DFT results

Compound, Space group, Method, Total spin moment [μB/formula unit]
PdCuLi2O4, "P2/m, No. 10", r2SCAN, 0.00
In2BeTe4, "I-4, No. 82", r2SCAN, 0.00